Computed values

crystal, space group, functional, result
edenharterite (PbTlAs₃S₆), -, r2SCAN meta-GGA, electron effective mass along [001] 0.32 mₑ; effective electron mass in the a direction 1.8 mₑ; b-axis electron effective mass 13 mₑ
K5OBrCl2, Immm, r²SCAN+rVV10, effective electron mass in the a direction 0.42 mₑ; b-axis electron effective mass 0.47 mₑ; electron effective mass along [001] 0.49 mₑ
KYMgS3, P21/m, r²SCAN+rVV10, b-axis electron effective mass 0.36 mₑ; effective electron mass in the a direction 0.70 mₑ; effective electron mass along c* 6.2 mₑ
TiAg₂Tl₂Se₄, No. 21, r²SCAN+rVV10, b-axis electron effective mass 1.2 mₑ; effective electron mass in the a direction 1.5 mₑ; electron effective mass along [001] 4.1 mₑ
NiCaO₃, No. 186, r²SCAN+U, effective mass of electrons in the (001) plane 3.6 mₑ; electron effective mass along [001] 2.3 mₑ
RbCs₂BAs₂, No. 15, r²SCAN+rVV10, electron effective mass at 11° from [10−1] 0.37 mₑ; electron effective mass at 10° from [101] 0.62 mₑ; b-axis electron effective mass 1.7 mₑ
C2H6MgO6, Pbca, r²SCAN+rVV10, effective electron mass in the a direction 3.4 mₑ; b-axis electron effective mass 4.2 mₑ; electron effective mass along [001] 7.8 mₑ
KNiScS3, P21/m, r2SCAN meta-GGA, [101]-direction electron mass 1.3 mₑ; b-axis electron effective mass 3.0 mₑ
CsP₃O₈, No. 147, r2SCAN meta-GGA, effective mass of electrons in the (001) plane 0.60 mₑ; electron effective mass along [001] 0.58 mₑ
K₃MnCO₇P, No. 11, r²SCAN+U, b-axis electron effective mass 0.51 mₑ; electron effective mass along a direction 17° from [100] 0.58 mₑ; electron effective mass at 17° from the normal to the ab plane 0.62 mₑ
VNaP₂S₆, No. 43, r2SCAN meta-GGA, effective electron mass in the a direction 20 mₑ; electron effective mass along [001] 36 mₑ
FeMnF₅, No. 15, r²SCAN+U, electron effective mass along [001] 6.2 mₑ; b-axis electron effective mass 45 mₑ
GdTlTe₂, No. 166, r²SCAN+rVV10, effective mass of electrons in the (001) plane 0.64 mₑ; electron effective mass along [001] 5.0 mₑ
OsURbO₆, No. 74, r2SCAN meta-GGA, electron effective mass along [001] 1.7 mₑ; effective electron mass in the a direction 3.3 mₑ; b-axis electron effective mass 6.0 mₑ
Hf₂MnK₂Te₆, No. 12, r²SCAN+rVV10, electron effective mass along a direction 2° from [100] 0.48 mₑ; b-axis electron effective mass 0.71 mₑ; electron effective mass at 2° from the normal to the ab plane 3.9 mₑ
Nd₂K₃SbTe₆, No. 12, r²SCAN+rVV10, electron effective mass at 5° from the normal to the ab plane 0.90 mₑ; electron effective mass along a direction 5° from [100] 1.4 mₑ; b-axis electron effective mass 2.4 mₑ
NpLa₃Rb₄Se₈, No. 166, r²SCAN+rVV10, effective mass of electrons in the (001) plane 0.62 mₑ; electron effective mass along [001] 0.81 mₑ
AlKB₁₄, No. 74, r2SCAN meta-GGA, electron effective mass along [001] 0.42 mₑ; b-axis electron effective mass 0.48 mₑ; effective electron mass in the a direction 0.73 mₑ
Y2GeO5, P21/c, r2SCAN meta-GGA, electron effective mass at 18° from [101] 0.48 mₑ; b-axis electron effective mass 0.51 mₑ; [10−1]-direction electron mass 0.55 mₑ
Li2SrPbCl6, R3, r²SCAN+rVV10, effective mass of electrons in the (001) plane 1.1 mₑ; electron effective mass along [001] 0.53 mₑ
VTiCrSe₄, No. 8, r2SCAN meta-GGA, b-axis electron effective mass 0.82 mₑ; electron effective mass at 31° from [101] 2.3 mₑ; electron effective mass at 12° from [10−1] 15 mₑ
BiSmO₂Br₂, No. 99, r²SCAN+rVV10, effective mass of electrons in the (001) plane 0.26 mₑ; electron effective mass along [001] 0.40 mₑ
LiH₃F₄, No. 167, r2SCAN meta-GGA, effective mass of electrons in the (001) plane 0.59 mₑ; electron effective mass along [001] 0.69 mₑ
BaSrYWO6, P-1, r²SCAN+U, electron effective mass at 8° from [1−10] 0.65 mₑ; electron effective mass at 8° from [110] 0.74 mₑ; effective electron mass along c* 24 mₑ